We ran r²SCAN on wurtzite GaP [P6_3mc, hexagonal] and found that its unit-cell volume is 81.02 Å³, its number of atoms in the cell is 4 and its volume per atom is 20.25 Å³.

When double perovskite Cs2KInF6 is calculated with CHGNet 0.3.0 (machine-learned potential), the volume of the conventional unit cell (40 atoms) is 841.3 Å³.

When CuCN [P6mm, hexagonal] is calculated with PET-OMat-S+D3(BJ) (machine-learned potential), the unit cell volume (3 atoms) is 42.72 Å³.

We ran PBEsol on Cu2HPTe4 [P1, triclinic] and found that its unit cell volume (8 atoms) is 188.0 Å³ and its volume per atom is 23.50 Å³.

When Cu3Au-type CrPt3 is calculated with LDA, the unit cell volume (Z = 1) is 56.54 Å³ and the volume per atom is 14.13 Å³.

We ran TPSS on Os2Al3Ga [C2, monoclinic] and found that its volume of the unit cell is 167.8 Å³, its number of atoms in the cell is 12 and its volume per atom is 13.98 Å³.

We ran r²SCAN on ZrTiW [Imma] and found that its unit cell volume (Z = 4) is 223.3 Å³.

When BaHfSe3 [P6_3/mmc, hexagonal] is calculated with r²SCAN+U, the unit cell volume (Z = 6) is 864.0 Å³ and the volume per atom is 28.80 Å³.

When BaAg2Si2 [I4/mmm, tetragonal] is calculated with HSE06, the volume of the conventional unit cell is 218.4 Å³ and the number of formula units Z is 2.

We ran r²SCAN on V2In [I4/mmm, tetragonal] and found that its volume of the unit cell (Z = 2) is 98.10 Å³.

When Li4O3 [R3m, rhombohedral] is calculated with r²SCAN, the volume of the conventional unit cell (hexagonal axes) is 1890 Å³ and the number of atoms in the cell is 231.

When Li2ScTaSe4 [P2/m, monoclinic] is calculated with PBE, the unit-cell volume (Z = 1) is 156.0 Å³.

We ran LDA on Al3In [I4/mmm, tetragonal] and found that its unit cell volume (8 atoms) is 145.4 Å³.

We ran revPBE on Sc2Ru3Ni3C2 [P-4m2, tetragonal] and found that its cell volume (Z = 1) is 127.9 Å³.

We ran SevenNet-0 (machine-learned potential) on Sr2Fe2O5 [Pbcm] and found that its volume of the conventional unit cell (72 atoms) is 1016 Å³ and its volume per atom is 14.11 Å³.

When Ca2MoO5 [C2] is calculated with PET-OMAD-S (machine-learned potential), the cell volume is 236.7 Å³ and the number of formula units Z is 2.

When K3OsN3 [Cmcm, orthorhombic] is calculated with r²SCAN+rVV10, the cell volume (Z = 4) is 593.0 Å³ and the volume per atom is 21.18 Å³.

When Th3CuSb6 [P4/nmm, tetragonal] is calculated with r²SCAN, the cell volume (20 atoms) is 551.2 Å³.

We ran PBE on Cu [Fm-3m] and found that its unit cell volume (4 atoms) is 48.28 Å³.

We ran PBEsol on TaNbN2 [P-3m1, trigonal] and found that its volume of the unit cell is 127.4 Å³ and its number of formula units Z is 3.

We ran SCAN0 on CdBiSbTe [R3m] and found that its unit cell volume (hexagonal axes) is 460.3 Å³ and its number of formula units Z is 3.

When Pa2GeAs2 [P4/nmm, tetragonal] is calculated with PBEsol, the volume of the conventional unit cell is 219.9 Å³ and the number of formula units Z is 2.

When Li4AlGa3O8 [P1, triclinic] is calculated with PBEsol, the unit cell volume is 169.8 Å³ and the number of formula units Z is 1.

We ran r²SCAN on TaNbO4F2 [P1] and found that its conventional cell volume (8 atoms) is 117.8 Å³ and its volume per atom is 14.72 Å³.

We ran r²SCAN on half-Heusler NbIrGe and found that its cell volume (12 atoms) is 214.7 Å³.

When NaTaSe2 [P-6m2] is calculated with SCAN, the volume of the conventional unit cell (4 atoms) is 80.23 Å³ and the volume per atom is 20.06 Å³.

When alpha-PbO is calculated with LDA, the unit cell volume is 75.54 Å³ and the number of atoms in the cell is 4.

We ran HISS on Pd2AgZn [Fm-3m, cubic] and found that its unit cell volume (Z = 4) is 243.9 Å³.

When TiCr3Al2C2 [P3m1, trigonal] is calculated with PBEsol, the unit cell volume is 91.22 Å³, the number of atoms in the cell is 8 and the volume per atom is 11.40 Å³.

When ScGaAl2P4 [C2/m, monoclinic] is calculated with PBEsol, the volume of the conventional unit cell is 268.4 Å³ and the number of atoms in the cell is 16.

When diamond cubic Si [Fd-3m] is calculated with revPBE+D3 (remark: D3 may have made this false), the volume of the conventional unit cell (8 atoms) is 157.0 Å³ and the volume per atom is 19.62 Å³.

When Sc2AlBN4 [Cm] is calculated with PET-OMAD-S (machine-learned potential), the unit cell volume is 176.0 Å³ and the number of atoms in the cell is 16.